Simulation summary

Formula	Space group	Functional	Remark	ΔH_f [eV atom⁻¹]
tetragonal In2Al3N4P	I-4m2	PET-OMAD-S (machine-learned potential)	-	-0.73
Ba2MoW5Se6	Pm	r²SCAN	-	-0.76
trigonal Li4CoFeS4	P3m1	r²SCAN	-	-1.06
cubic LiScNiGe	F-43m	RPA@r²SCAN	doubtful: it includes the strain energy of another functional's geometry	-0.63
tetragonal Ti5RhGa2	I4/mmm	r²SCAN	-	-0.45
monoclinic ScZr5N4	C2/m	r²SCAN	-	-1.60
Zr3Ni4	I4/mmm	AM05	doubtful: it includes the strain energy of another functional's geometry	-0.30
trigonal In2Al6As7Sb	P3m1	rSCAN	doubtful: it includes the strain energy of another functional's geometry	-0.50
hexagonal V5CN4	P-6m2	r²SCAN	-	-1.12
Nb3AuC	Cmcm	r²SCAN	-	-0.40
monoclinic Li2Ni23O24	P2/m	r²SCAN+U	-	-1.25
Ra3SrSn2O6	P-3m1	r²SCAN	-	-2.41